orthorhombic HfZr$_2$Cu$_3$Al$_3$ in Amm2, No. 38 | r2SCAN | unsigned quadrupole coupling constant (QCC) of Zr 37.3 MHz | highest ν$_{NQR}$(Zr) 10.5 MHz
tetragonal HoPO$_4$ in I4$_1$/amd, No. 141, absolute temperature 600 K | r2SCAN | upper cut-off frequency enclosing 50% of the integrated spectral thermal conductivity κ(ω) for 100 nm grains 82 cm^-1 | upper cut-off frequency enclosing 90% of the integrated spectral thermal conductivity κ(ω) for 100 nm grains 235 cm^-1
Mg4NbPt5 in P4/mmm | r2SCAN | imaginary part of the interband dielectric function at 3 eV 12 | imaginary part of the interband dielectric function at 5 eV 6.8
Na2HgGeBr6 in R3 | r2SCAN+rVV10 | average volume per atom 30.0 Å3/atom
trigonal CaMg$_2$N$_2$(10$\bar{1}$1)/chalcopyrite CaGeN$_2$(100) junction | r2SCAN+rVV10 | interfacial work of separation 1.07 J m⁻² | minimum atom–atom distance between film and substrate 2.02 Å | interfacial dipole energy 0.47 eV
PaNb3O10 in P6mm | r2SCAN+rVV10 | K$_0$ 170 GPa
monoclinic MgAl$_2$Te$_2$Se$_2$ in C2, No. 5 | r2SCAN+rVV10 | K$_0$ 36 GPa
tetragonal Ca$_2$SeS in P4/mmm, No. 123 | r2SCAN | Bader volume averaged over Ca sites 13.6 Å³ | Bader volume averaged over Se sites 36.7 Å³ | Bader volume averaged over S sites 34.6 Å³
rhombohedral PbSnTe$_2$ in R3m, No. 160, Te vacancy (V$_{\mathrm{Te}}$), on the 3a site, fractional coordinates 0, 0, 0.77 | r2SCAN+rVV10 with HSE06 band edges (remark: further charges may be stable) | trap level E$_t$ − E$_v$ (0/2+) 0.32 eV | trap depth E$_c$ − E$_t$ (0/2+) 0.21 eV
hexagonal AuSn(0001)/delafossite PtCoO$_2$(0001) junction | r2SCAN+rVV10 | interfacial work of separation 3.80 J m⁻² | minimum atom–atom distance between film and substrate 2.54 Å | work function difference (AuSn minus PtCoO$_2$) -0.910 eV
tetragonal Y$_5$Cu$_2$Te in I4/mcm, No. 140 | r2SCAN | Y 4d orbital occupancy per atom 2.2 | occupied Y 4d band center relative to the Fermi level -1.64 eV | Cu 3d orbital occupancy per atom 9.6 | occupied Cu 3d band center relative to the Fermi level -3.24 eV | Te 5s orbital occupancy per atom 1.6 | occupied Te 5s band center relative to the Fermi level -12.66 eV
LiCu2O3 in Pmmn | r2SCAN | reflectivity at 450 nm 41 % | reflectivity at 550 nm 38 % | reflectivity at 633 nm 35 % | reflectivity at 650 nm 35 %